DFT results

| crystal | space group | method | remark | result |
|---|---|---|---|---|
| strontium hafnium titanium oxide (Sr3HfTi2O9) | P4/mmm | PBE | - | cell volume 194.4 Å³; number of formula units Z 1 |
| scandium aluminum oxide (Sc6Al2O) | Fm-3m | BEEF-vdW | - | unit-cell volume (Z = 4) 690.5 Å³ |
| AgMn(CO3)2 | P-1 | r²SCAN+U | - | conventional cell volume 109.2 Å³; number of formula units Z 1 |
| barium cadmium selenide (BaCdSe2) | P63/mmc | MACE-MPA-0 (machine-learned potential) | - | unit cell volume (Z = 2) 238.1 Å³ |
| intermetallic NaAuGa | P-62m | r²SCAN | - | unit cell volume (9 atoms) 176.4 Å³ |
| nickel monoboride (NiB) | Pnma | PET-OMat-S (machine-learned potential) | - | volume of the unit cell (8 atoms) 64.36 Å³; volume per atom 8.045 Å³ |
| tantalum silicide (TaSi) | P-6m2 | r²SCAN+D3(BJ)-ATM | - | unit cell volume (Z = 1) 31.45 Å³; volume per atom 15.72 Å³ |
| barium strontium iron nitride (Ba2SrFeN3) | P21/m | r²SCAN | - | conventional cell volume 282.4 Å³; number of atoms in the cell 14 |
| CTe | P213 | r²SCAN+rVV10 | - | volume of the conventional unit cell (8 atoms) 152.4 Å³ |
| zirconium titanium nitride (Zr2TiN4) | Fd-3m | r²SCAN | - | unit-cell volume 715.1 Å³; number of atoms in the cell 56 |
| intermetallic Ti6InSn | P-6m2 | SCAN+rVV10 | - | conventional cell volume (Z = 1) 141.4 Å³ |
| Sb4S4BrI3 | Pm | PET-OMat-S+D3(BJ) (machine-learned potential) | - | conventional cell volume 338.8 Å³; number of formula units Z 1 |
| BiSb2Te3 | P-3m1 | rev-vdW-DF2 | - | conventional cell volume 398.2 Å³; number of atoms in the cell 12; volume per atom 33.19 Å³ |
| Mg2ZrTiO6 | C2/m | PBEsol | - | volume of the unit cell 218.3 Å³; number of formula units Z 2 |
| B2 PdMn | - | MACE-MPA-0 (machine-learned potential) | not the ground state | unit cell volume (Z = 1) 30.39 Å³ |
| intermetallic V4Fe5Ga | P4/mmm | r²SCAN | doubtful | cell volume V (Z = 1) 126.1 Å³ |
| tin nitride (SnN) | P-62m | r²SCAN+rVV10 | - | unit cell volume (6 atoms) 85.02 Å³ |
| ordered Mg0.25Cd0.5Zn0.25O | Pm | PBEsol | - | cell volume (8 atoms) 110.5 Å³ |
| intermetallic BaMnSn | P4/nmm | r²SCAN | - | unit cell volume 187.3 Å³; number of formula units Z 2 |
| radium copper sulfide (RaCu2S2) | I4/mmm | r²SCAN | - | cell volume V 199.6 Å³; number of atoms in the cell 10 |
| BaAl2SiTe6 | P1 | HSEsol | - | unit cell volume 329.4 Å³; number of atoms in the cell 10 |
| intermetallic SrPtCuZn | R3m | r²SCAN | - | cell volume V (hexagonal axes) 257.3 Å³; number of formula units Z 3 |
| Mg5NbO6 | C2/m | PET-OMat-S (machine-learned potential) | - | cell volume 247.1 Å³; number of formula units Z 2 |
| zinc monoselenide (ZnSe) | - | SCAN | - | unit cell volume 179.6 Å³; number of formula units Z 4 |